Computed values

InAs with 47% GaAs, doped with 10^19.15 cm⁻³ Zn, grown at 900 °C with anion share 0.7
functional: VASP (PBEsol with hybrid band edges)
log10 of the hole concentration in cm⁻³: 19.15
acceptor binding energy: 0.0190 eV
common logarithm of the compensating charge per cubic centimetre: 17.19
μ − μ_sat: -0.494 eV

alpha-zirconium, under 3 GPa pressure
functional: EAM (force field)
lowest q = 0 optical phonon frequency ν_opt (minus sign if imaginary): 80.80 cm-1

TlAcSe2 (space group P63/mmc)
functional: r2SCAN
electronic contribution to the dielectric constant: 6.38
lowest Γ-point optical vibrational wavenumber: 26 cm-1
phonon ω_max: 171 cm-1

tetragonal cerium vanadium nitride (Ce₃V₂N₇) (space group I4/mmm, tetragonal)
functional: r2SCAN
ΔHf: -1.40 eV/atom

tetragonal IrCu intermetallic (space group P4/mmm, tetragonal)
functional: PBEsol
elastic Debye temperature θD: 323.7 K

rhombohedral hafnium molybdenum nitride (Hf₄MoN₅) (space group R3̄m, rhombohedral)
functional: PBE
volume per atom: 11.5 Å³ per atom

TlI-type tin monosulfide
functional: derived from a calculation of effective masses (r2SCAN on HSE06+D3's structure, without spin-orbit coupling)
average in-plane hole effective mass (r2SCAN): 0.07 m₀

rhombohedral tantalum niobium vanadium carbide (TaNbVC₂) (space group R3m, rhombohedral)
functional: MS2
computed bandgap energy: 0.00 eV